VFePt₂ (Pmmn) by r2SCAN (remark: doubtful) -> unit cell volume (8 atoms) 112.4 Å³, volume per atom 14.06 Å³
Li2GeWO6 (P4/m) by PET-MAD-S 1.6 (machine-learned potential) -> unit cell volume 100.6 Å³, number of atoms in the cell 10
TiVAlN (P6̄m2) by r2SCAN -> unit cell volume (8 atoms) 98.03 Å³, volume per atom 12.25 Å³
Cs₂PbGeBr₆ (P4/mmm) by PBEsol -> unit cell volume (Z = 2) 735.9 Å³, volume per atom 36.80 Å³
lanthanum yttrium sulfide (P3m1) by MACE-MPA-0+D3(BJ) (machine-learned potential) -> unit cell volume (Z = 1) 122.4 Å³, volume per atom 24.49 Å³
alpha-quartz-type beryllium fluoride by SevenNet-l3i5+D3(BJ) (machine-learned potential) -> unit cell volume (9 atoms) 98.56 Å³
CaB₂PtO₆ (R3̄) by PBE -> unit cell volume (hexagonal axes, Z = 3) 329.3 Å³
yttrium(III) selenide (Fddd) by SOGGA11 -> unit cell volume 2407 Å³, number of atoms in the cell 80, volume per atom 30.09 Å³
TiMo₂Si₂C₅ (P3m1) by PET-OMAD-S (machine-learned potential) -> unit cell volume 117.4 Å³, number of atoms in the cell 10, volume per atom 11.74 Å³
Ca₂CoPd₂Sb₄ (I4/mmm) by PBE -> unit cell volume 828.4 Å³, number of atoms in the cell 36
Ca₄MgO₅ (R3̄m) by HSE06 -> unit cell volume (hexagonal axes, 30 atoms) 386.1 Å³
CaPbO₂ (Pmma) by MACE-MPA-0 (machine-learned potential) -> unit cell volume (Z = 2) 137.0 Å³, volume per atom 17.13 Å³
AgCuHgSnS4 (I-4) by r2SCAN -> unit cell volume 366.8 Å³, number of formula units Z 2
ZrNbMoN5 (P21/c) by r2SCAN -> unit cell volume (32 atoms) 425.3 Å³, volume per atom 13.29 Å³
LaZr₃N₅ (Cmcm) by r2SCAN -> unit cell volume 486.4 Å³, number of atoms in the cell 36, volume per atom 13.51 Å³
ZrTa2NbN4 (P4mm) by PET-MAD-S 1.6 (machine-learned potential) -> unit cell volume (Z = 1) 88.24 Å³